First-principles data

AmTeO5 (P-1, #2) | r2SCAN meta-GGA | absolute value of the spin moment μ_S at the Am site (SOC included): 4.29 Bohr magnetons
Cu(111) on ZrO2(001) (tetragonal zirconia type) | r2SCAN+rVV10 (remark: this method failed a lab check: a work of adhesion's change between two substrates) | W_sep: 0.86 J m-2 | metal–substrate work of adhesion W_a (not exceeding 2σ_metal): 0.86 J m-2 | wetting angle: 122 deg; vs observed: Cu on ZrO2: work of adhesion 0.65 J/m² (liquid metal)
TiCoRuSi (F-43m) | r2SCAN meta-GGA | shortest Co–Si bond length: 2.54 Å | shortest Ti–Co bond length: 2.54 Å | shortest Ti–Ru bond length: 2.54 Å
MgS1−xSex (x = 0.8125)/InAs1−xPx (x = 0.375), strained to Zn0.125Mg0.875Se (110) | HSE06 + SOC | valence band offset of MgS0.1875Se0.8125 with respect to InAs0.625P0.375: -1.89 eV | calculated energy gap of MgS0.1875Se0.8125: 3.58 eV | calculated energy gap of InAs0.625P0.375: 0.725 eV
Ce2TaNbN6 (P2_1/c, #14) | r2SCAN meta-GGA | size of the Nb NMR quadrupolar coupling C_Q: 24.1 MHz | highest zero-field quadrupole resonance frequency of the Nb nuclei: 3.68 MHz
Mn2ZrWO8 (Cmmm, #65) | r2SCAN+U shifted to the HSE06 gap | calculated E_onset − E_g: 0.30 eV | threshold energy for direct absorption of 10 per micrometer: 4.11 eV | direct contribution to the absorption coefficient at 589 nm: 0.00 per μm | ideal PCE at 0.5 μm absorber thickness (direct transitions only): 4.5 %
Th3Si2(201) (P4/mbm, #127), Si termination above Th | r2SCAN meta-GGA | isotropic surface stress f (tensile positive): 1.3 N/m
K4BaSb2 (R-3m, #166) | r2SCAN+rVV10 | E_form: -0.69 eV per atom
non-crystalline Ta-Zr-Ti-O (cation ratio Ta:Zr:Ti = 43:38:19) | r2SCAN+rVV10 (remark: a learned potential made the glass; this method failed its lab check; its conductivities tend to be low) | thermal conductivity (Allen-Feldman, 600 K): 1.03 W/(m K)
tetragonal AlInAs2(100) [zincblende (110)]/cubic HfO2(110) interface | r2SCAN+rVV10 | W_sep: 1.27 J m-2 | minimum interfacial distance: 1.71 Å | interface dipole (ID): 2.53 eV
CaSc2Po4 (P2/m) | r2SCAN+rVV10 | ΔE_hull: 26 meV atom⁻¹ | cohesive energy of the solid: 4.15 eV per atom | theoretical density: 6.86 g/cm3 | E_form (SOC): -1.125 eV per atom
Bi2CoPtO8 (Cmmm) | r2SCAN+U | elastic tensor component C11: 356 GPa | elastic tensor component C12: 23.4 GPa | elastic tensor component C13: 93.8 GPa | elastic tensor component C22: 334 GPa | elastic tensor component C23: 146 GPa | elastic tensor component C33: 352 GPa